{"formula": "PbHfSe3", "sg": "P-1", "xc": "PET-MAD-S 1.6 (machine-learned potential)", "lowest ω_opt(Γ) (< 0 if imaginary) [cm⁻¹]": 32.55}
{"formula": "In2Ga2P3As", "sg": "Cmm2", "xc": "DFT-r2SCAN", "lowest ω_opt(Γ) (< 0 if imaginary) [cm⁻¹]": 67.80, "average κ_L at 300 K [W/m-K]": 30.67, "average κ_L at 300 K (isotopically pure) [W/m-K]": 31.08}
{"formula": "LaPdSi", "sg": "P-6m2", "xc": "DFT-HSE06", "lowest ω_opt(Γ) (< 0 if imaginary) [cm⁻¹]": 99.66}
{"formula": "infinite-layer LaNiO2", "case": "(001) in-plane biaxial strain of -1.6%", "xc": "DFT-PBEsol", "lowest ω_opt(Γ) (< 0 if imaginary) [cm⁻¹]": 103.3}
{"formula": "LiSeSbS", "sg": "Pm", "xc": "PET-OMAD-S (machine-learned potential)", "lowest ω_opt(Γ) (< 0 if imaginary) [cm⁻¹]": 59.87}
{"formula": "InGa3NAs3", "sg": "Pm", "xc": "DFT-HSE06", "lowest ω_opt(Γ) (< 0 if imaginary) [cm⁻¹]": 58.37}
{"formula": "Au3VSSe3", "sg": "R3m", "xc": "PET-OMAD-S+D3(BJ) (machine-learned potential)", "lowest ω_opt(Γ) (< 0 if imaginary) [cm⁻¹]": 28.28}
{"formula": "Ag6InSn", "sg": "P-6m2", "xc": "MACE-MPA-0 (machine-learned potential)", "lowest ω_opt(Γ) (< 0 if imaginary) [cm⁻¹]": 54.29}
{"formula": "calcium orthostannate", "sg": "Pbam", "case": "(001) in-plane biaxial strain of +1.5%", "xc": "DFT-r2SCAN", "lowest ω_opt(Γ) (< 0 if imaginary) [cm⁻¹]": 104.3}
{"formula": "Hf4ZnGaO2", "sg": "P-6m2", "xc": "SevenNet-0 (machine-learned potential)", "lowest ω_opt(Γ) (< 0 if imaginary) [cm⁻¹]": 52.70}
{"formula": "Ti2PtCuIn2", "sg": "P-6m2", "xc": "DFT-HSE06", "lowest ω_opt(Γ) (< 0 if imaginary) [cm⁻¹]": 64.54}
{"formula": "Na2SiSeO6", "sg": "R3", "case": "at the lattice parameters of Na2SiTeO6", "xc": "DFT-PBEsol", "lowest ω_opt(Γ) (< 0 if imaginary) [cm⁻¹]": 172.7, "one-third of the trace of the high-frequency dielectric tensor": 3.505, "directionally averaged long-wavelength refractive index": 1.872, "double refraction (n_e − n_o)": -0.319}
{"formula": "SnNbGe2", "sg": "Pmc21", "xc": "PET-OMat-S (machine-learned potential)", "lowest ω_opt(Γ) (< 0 if imaginary) [cm⁻¹]": 55.30}
{"formula": "Ti3Mo2", "sg": "R-3m", "case": "(0001) in-plane biaxial strain of +1%", "xc": "DFT-PBEsol", "lowest ω_opt(Γ) (< 0 if imaginary) [cm⁻¹]": 153.4}
{"formula": "epsilon-FeSi-type nickel monosilicide", "case": "-1.2% [111] uniaxial strain", "xc": "DFT-r2SCAN", "lowest ω_opt(Γ) (< 0 if imaginary) [cm⁻¹]": 120.8}
{"formula": "Cd5Se3Te2", "sg": "Imm2", "xc": "DFT-PBEsol", "lowest ω_opt(Γ) (< 0 if imaginary) [cm⁻¹]": 29.92}
{"formula": "Sc2Zn", "sg": "Cmcm", "xc": "PET-OMat-S (machine-learned potential)", "lowest ω_opt(Γ) (< 0 if imaginary) [cm⁻¹]": 52.47}
{"formula": "Ga5Al2NAs6", "sg": "R3m", "xc": "DFT-r2SCAN", "lowest ω_opt(Γ) (< 0 if imaginary) [cm⁻¹]": 34.17}
{"formula": "Cs3RbAu2P2", "sg": "Pm", "case": "(001) in-plane biaxial strain of +3%", "xc": "DFT-PBEsol", "lowest ω_opt(Γ) (< 0 if imaginary) [cm⁻¹]": 20.18}
{"formula": "Sc2ZrIn", "sg": "P4/mmm", "case": "-1% biaxial strain in the (001) plane", "xc": "DFT-PBEsol", "lowest ω_opt(Γ) (< 0 if imaginary) [cm⁻¹]": 104.8}
{"formula": "Ca3Ag2", "sg": "Immm", "xc": "DFT-PBEsol", "lowest ω_opt(Γ) (< 0 if imaginary) [cm⁻¹]": 54.85}
{"formula": "Al4PN2Sb", "sg": "Pm", "xc": "DFT-r2SCAN", "lowest ω_opt(Γ) (< 0 if imaginary) [cm⁻¹]": 102.3}
{"formula": "GaVO4", "sg": "I-4", "case": "at 6 GPa", "xc": "PET-MAD-S 1.6 (machine-learned potential)", "lowest ω_opt(Γ) (< 0 if imaginary) [cm⁻¹]": 158.9}
{"formula": "In2AlGaSe4", "sg": "I-42m", "xc": "DFT-PBEsol", "lowest ω_opt(Γ) (< 0 if imaginary) [cm⁻¹]": 26.18}
{"formula": "SiSeH2", "sg": "Cm", "xc": "DFT (LDA)", "lowest ω_opt(Γ) (< 0 if imaginary) [cm⁻¹]": 115.4}
{"formula": "dimanganese antimonide", "sg": "P4/nmm", "xc": "DFT-r2SCAN", "remark": "not the ground state; doubtful", "lowest ω_opt(Γ) (< 0 if imaginary) [cm⁻¹]": 75.28}
{"formula": "Ag2ZnPbTe4", "sg": "I-4", "xc": "DFT-r2SCAN", "lowest ω_opt(Γ) (< 0 if imaginary) [cm⁻¹]": 29.05}
{"formula": "CdZn3S2Se2", "sg": "R3m", "xc": "DFT-r2SCAN", "lowest ω_opt(Γ) (< 0 if imaginary) [cm⁻¹]": 35.42}
{"formula": "MgCd5S4Te2", "sg": "P1", "xc": "DFT-HSE06", "lowest ω_opt(Γ) (< 0 if imaginary) [cm⁻¹]": 39.45}
{"formula": "KBa2BiO5", "sg": "Immm", "case": "-3% biaxial (010) strain at constant perpendicular cell length", "xc": "DFT-r2SCAN", "lowest ω_opt(Γ) (< 0 if imaginary) [cm⁻¹]": 41.04, "one-third of the trace of the high-frequency dielectric tensor": 3.900, "directionally averaged long-wavelength refractive index": 1.975}
{"formula": "Mg4Hg2Se4TeS", "sg": "Cm", "xc": "DFT-PBEsol", "lowest ω_opt(Γ) (< 0 if imaginary) [cm⁻¹]": 22.41}
{"formula": "MgSc2Zr", "sg": "P4/mmm", "xc": "PET-MAD-S 1.6 (machine-learned potential)", "lowest ω_opt(Γ) (< 0 if imaginary) [cm⁻¹]": 125.0}